Simulation summary

MACE-MPA-0 (machine-learned potential) predicts that monoclinic Sc3Ga2Al3N8 (space group Cm, monoclinic) has a cell volume V of 320.2 Å³ and a number of formula units Z of 2.
optB88-vdW predicts that orthorhombic Ba2SiO4 has a cell volume V (Z = 4) of 448.8 Å³.
r2SCAN+rVV10 gives hexagonal RbCdSb (space group P6_3/mmc, hexagonal) a cell volume V of 218.0 Å³, a number of formula units Z of 2 and a volume per atom of 36.33 Å³.
GGA-PBEsol predicts that zinc-blende BP (space group F-43m, cubic) has a cell volume V of 92.41 Å³ and a number of formula units Z of 4.
CHGNet 0.3.0 (machine-learned potential) gives NaNbO3 (space group Pm-3m) a cell volume V of 64.41 Å³, a number of formula units Z of 1 and a volume per atom of 12.88 Å³.
MACE-MPA-0 (machine-learned potential) predicts that orthorhombic Hf2RuPdP2 (space group Fdd2, orthorhombic) has a cell volume V (Z = 8) of 851.0 Å³.
r²SCAN gives rock-salt ScN (space group Fm-3m, cubic) a cell volume V (8 atoms) of 91.72 Å³.
GGA-PBEsol predicts that LuAuAl2 (space group P4/mmm) has a cell volume V (Z = 1) of 72.24 Å³ and a volume per atom of 18.06 Å³.
r2SCAN+rVV10 gives tetragonal ordered CdTe0.8Se0.2 (space group I-4, tetragonal) a cell volume V (20 atoms) of 665.2 Å³ and a volume per atom of 33.26 Å³.
GFN1-xTB (tight binding) predicts that orthorhombic In5PAs4 (space group Imm2, orthorhombic) has a cell volume V of 555.1 Å³ and a number of formula units Z of 2.
vdW-DF-cx predicts that Ga2Se5 (space group C2/m) has a cell volume V (Z = 2) of 338.9 Å³ and a volume per atom of 24.21 Å³.
r2SCAN-L predicts that tetragonal GeS2 (space group P4_12_12, tetragonal) has a cell volume V (12 atoms) of 284.1 Å³.
r²SCAN gives tetragonal Nb2O5 (space group P4_2/m, tetragonal) a cell volume V (Z = 2) of 190.0 Å³ and a volume per atom of 13.57 Å³.
PBEsol+D3(BJ) gives hexagonal LaSi4C4 (space group P-6m2, hexagonal) a cell volume V (9 atoms) of 158.8 Å³.
GGA-PBEsol gives AlSb (space group F-43m) a cell volume V of 234.7 Å³ and a number of formula units Z of 4.
SCAN+rVV10 predicts that orthorhombic ordered SnS0.5Te0.5 (space group Pmc2_1, orthorhombic) has a cell volume V of 229.8 Å³ and a number of atoms in the cell of 8.
r2SCAN+SOC predicts that BaSrPtCl (space group P21/m) has a cell volume V of 246.4 Å³ and a number of atoms in the cell of 8.
r²SCAN gives orthorhombic W6Ge (space group Pmmm, orthorhombic) a cell volume V (56 atoms) of 881.4 Å³.
r2SCAN+U predicts that BaPuO3 (space group Pnma) has a cell volume V (20 atoms) of 338.2 Å³ and a volume per atom of 16.91 Å³.
GGA-PBEsol predicts that orthorhombic La3LuSe4F4 (space group Imm2, orthorhombic) has a cell volume V (Z = 2) of 591.0 Å³.
GGA-PBE predicts that orthorhombic GaCl (space group Cmcm, orthorhombic) has a cell volume V (8 atoms) of 209.4 Å³.
GGA-PBEsol gives hexagonal LaZnGa (space group P6_3/mmc, hexagonal) a cell volume V (Z = 2) of 134.6 Å³.
BLYP gives α-Bi2Mo3O12 (remark: it relaxed far from the starting structure) a cell volume V of 1110 Å³ and a number of atoms in the cell of 68.
HSE gives monoclinic CuHgBe2InTe5 (space group P2_1, monoclinic) a cell volume V (Z = 2) of 553.2 Å³.